Calculated properties

Compound, Symmetry, System, Theory, Result
RbCuBeSe2, Cmme, -, HSE06, calculated energy gap 2.9 eV
Y₂CoAl₄Ge₂, I4/mmm, "(101)-oriented surface, film thickness 8.0 Å", vdW-DF-C09, electronic DOS in a window of about ±0.2 eV centered on the Fermi energy 0.616 states/eV per atom
C₈H₉NO₆, P1̄, -, r²SCAN+rVV10, hull distance 171 meV atom⁻¹; cohesive energy per atom 4.94 eV atom⁻¹; mass per unit volume 1.68 g/cm^3
tetragonal Zr₅Te₄ (100) deposited on cubic CdSe (110), -, -, r²SCAN+rVV10, shortest nearest-neighbour distance across the interface 2.95 Å; interface dipole potential step ΔV -0.961 eV
KCe₂S₆, Immm, -, r²SCAN+rVV10, net magnetic moment μ 0.1 Bohr magnetons per atom
Sc₃Co₂Ag, P4/mmm, -, r²SCAN, logarithmic volume derivative of the magnetic moment 1.43; K 93.5 GPa
SrScB12, P4/mmm, -, r²SCAN, hyperbolic bandwidth 0.47 eV; mean interband ε″ (800–2500 nm) 3.3
AuCl, I4₁/amd, "+3% biaxial strain in (001), no Poisson relaxation", PBEsol, strain energy per atom 3.844 meV atom⁻¹; mean in-plane stress σ∥ (positive = tensile) 0.879 GPa